rhombohedral Co<sub>2</sub>AgAl<sub>4</sub> [R-3m] / EAM (force field) (remark: doubtful: it relaxed to a cell whose proportions differ from the given one's by over 8%) / cell volume V (hexagonal axes) 316.1 Å³ / number of atoms in the cell 21
ReTcO5Cl [P4/nmm] / r2SCAN+rVV10 / conventional cell volume (16 atoms) 244.3 Å³
monoclinic Mn(SO<sub>4</sub>)F [C2/c] / r2SCAN+U / cell volume (28 atoms) 330.7 Å³
cubic MgZnAl<sub>4</sub>O<sub>8</sub> [F-43m] / SevenNet-0+D3(BJ) (machine-learned potential) / unit-cell volume (56 atoms) 534.6 Å³
orthorhombic RuSe<sub>2</sub> [Pnnm] / r2SCAN+rVV10 / unit cell volume (Z = 2) 109.7 Å³ / volume per atom 18.28 Å³
tetragonal Ca<sub>12</sub>Sn<sub>3</sub>SiO<sub>4</sub> [P4/mmm] / MACE-MPA-0 (machine-learned potential) / volume of the unit cell 455.4 Å³ / number of formula units Z 1
monoclinic Pb<sub>3</sub>Zr<sub>2</sub>TiO<sub>9</sub> [Pm] / MACE-MPA-0 (machine-learned potential) / unit cell volume (15 atoms) 220.4 Å³ / volume per atom 14.70 Å³
trigonal ZnHg<sub>2</sub>S<sub>2</sub>Se [P3m1] / GGA-PBE / volume of the conventional unit cell 154.5 Å³ / number of formula units Z 1
trigonal CsMgSbBr<sub>6</sub> [P312] / MS-PBEl / volume of the conventional unit cell 382.3 Å³ / number of formula units Z 1 / volume per atom 42.48 Å³
triclinic CsSb(CO<sub>3</sub>)F<sub>2</sub> [P1] / PBE0 / unit-cell volume (Z = 1) 158.4 Å³
orthorhombic SnSi<sub>2</sub>C<sub>3</sub> [Cmc2<sub>1</sub>] / GGA-PBEsol / volume of the conventional unit cell (24 atoms) 286.0 Å³ / volume per atom 11.92 Å³
trigonal GeSc<sub>4</sub>Te<sub>7</sub> [P-3m1] / vdW-DF / unit cell volume 387.2 Å³ / number of formula units Z 1 / volume per atom 32.26 Å³
rhombohedral InBNAs [R3m] / PET-OMAD-S (machine-learned potential) / unit cell volume (hexagonal axes, Z = 3) 177.3 Å³
orthorhombic Mg<sub>3</sub>ZnS<sub>4</sub> [Cmmm] / GGA-PBEsol / cell volume V 271.9 Å³ / number of formula units Z 2
tetragonal Rb<sub>2</sub>Ba<sub>22</sub>Si<sub>8</sub>O<sub>39</sub> [P4/m] / r²SCAN / cell volume (Z = 1) 1217 Å³
triclinic Zn<sub>15</sub>Co<sub>16</sub>SiO<sub>48</sub> [P1] / HSE06 / unit-cell volume 792.8 Å³ / number of atoms in the cell 80
monoclinic FeP<sub>2</sub>O<sub>7</sub> [P2<sub>1</sub>/c] / r2SCAN+U / unit cell volume (Z = 4) 555.6 Å³
orthorhombic InAlO<sub>3</sub> [Imma] / GGA-PBE / unit cell volume (20 atoms) 206.6 Å³ / volume per atom 10.33 Å³
CdZn3SSe3 [Cm] / r²SCAN / cell volume (16 atoms) 372.6 Å³
trigonal KPrCdZnS<sub>4</sub> [P3m1] / r²SCAN / conventional cell volume (Z = 1) 203.4 Å³
CsCl-type CsI [Pm-3m] / GGA-PBEsol / unit-cell volume 91.32 Å³ / number of formula units Z 1
tetragonal Mo<sub>6</sub>CdB<sub>6</sub> [I-4m2] / r²SCAN / volume of the unit cell 578.2 Å³ / number of atoms in the cell 52
hexagonal SrPd<sub>3</sub>Tl<sub>2</sub> [P6mm] / r²SCAN / cell volume 132.2 Å³ / number of formula units Z 1 / volume per atom 22.03 Å³
tetragonal MgAl<sub>2</sub>S<sub>4</sub> [I-42d] / r²SCAN / unit cell volume 580.2 Å³ / number of atoms in the cell 28